Computed values

CaMn2Si4O12 (P1) by r²SCAN+U → mean electron mass 15.00 electron masses